Computed values

## tetragonal PtAu5Ag4 in P4/mmm, #123
EAM (force field) results
cell volume V: 166.1 Å³
number of formula units Z: 1

## trigonal BiSb2Te3 in P-3m1, #164
r2SCAN+D3(BJ) results
volume of the conventional unit cell (12 atoms): 395.2 Å³

## CsGa2Ta8Te8 in P4/m
r2SCAN results
cell volume V (19 atoms): 539.6 Å³

## monoclinic Pd5P in C2/m, #12
r2SCAN results
unit cell volume: 357.1 Å³
number of formula units Z: 4
volume per atom: 14.88 Å³

## Cs6Cu3Cl10 in Fmmm
r2SCAN+rVV10 results
conventional cell volume (76 atoms): 2505 Å³

## cubic MgTm in Pm-3m, #221
MACE-MPA-0 (machine-learned potential) results
unit cell volume: 52.96 Å³
number of atoms in the cell: 2

## hexagonal ScSeCl in P63mc, #186
rVV10 results
cell volume (Z = 2): 150.9 Å³

## orthorhombic Mn3SnSe5 in C2221, #20
r2SCAN+rVV10 results
cell volume: 790.2 Å³
number of formula units Z: 4
volume per atom: 21.95 Å³

## PbSnTe2 in Pmmm
r2SCAN results
volume of the conventional unit cell (Z = 3): 403.9 Å³
volume per atom: 33.65 Å³

## orthorhombic Na4HgTl in Fmmm, #69
r2SCAN results
conventional cell volume: 1374 Å³
number of atoms in the cell: 48

## stannite Cu2ZnSiTe4
PET-MAD-S 1.6 (machine-learned potential) results
volume of the unit cell: 426.4 Å³
number of formula units Z: 2

## monoclinic Li3Sr2NbN4 in C2/c, #15
r2SCAN results
volume of the unit cell (40 atoms): 567.6 Å³
volume per atom: 14.19 Å³

## V3Au2 in I4/mmm
PBEsol results
unit cell volume (Z = 2): 145.2 Å³

## Hf2ZrSe6 in R-3
r2SCAN+D3(BJ) results
unit cell volume (hexagonal axes, 27 atoms): 683.6 Å³

## monoclinic Ir2PdNiGe4 in Pm, #6
PBEsol results
unit cell volume: 120.0 Å³
number of formula units Z: 1

## rhombohedral HgIn4As4Se in R3m, #160
HSE06+D3 results
unit cell volume (hexagonal axes, 30 atoms): 825.0 Å³